DFT results

Ho5Au2Sb [I4/mcm], 121Sb Mössbauer spectrum
functional: r²SCAN
isomer shift against InSb (Sb): 1.73 mm/s
quadrupole coupling (Sb): 2.44 mm/s
field gradient Vzz (Sb): -5.56 ×10²¹ V/m²
field gradient's asymmetry (Sb): 0.00

Ti2WCu6 [P6/mmm]
functional: PET-MAD-S 1.6 (machine-learned potential)
shear modulus (Hill average): 60.58 GPa
Young's modulus (Hill average): 160.3 GPa
elastic constant C11: 270.6 GPa
elastic constant C12: 106.7 GPa
elastic constant C13: 73.58 GPa
elastic constant C33: 306.5 GPa

K3HfS3 [C2/m]
functional: r2SCAN+rVV10
volume: 29.7 Å³ per atom

Y3Mg3Pt2Al [P-62m]
functional: r²SCAN
states at Fermi level with spin-orbit coupling: 0.72 per eV per atom
cohesive energy with spin-orbit coupling: 4.20 eV/atom

Li4Hg [I4/m]
functional: r²SCAN
volume: 17.7 Å³ per atom

SiTe [Cmc21], +1.5% uniaxial strain along [001], other dimensions held
functional: r2SCAN+rVV10
mean distance to the nearest neighbour: 2.463 Å
shortest distance from Te to its first shell of neighbours: 2.541 Å
longest distance from Te to its first shell of neighbours: 2.541 Å

TbNi4P2 [P4_2/mnm]
functional: r²SCAN
mean Bader charge (Tb): 1.61 e
mean Bader charge (Ni): 0.00 e
mean Bader charge (P): -0.81 e

Ca2Zn4S5Se [P3m1]
functional: LDA
hole mass (harmonic mean over directions): 0.435 m_e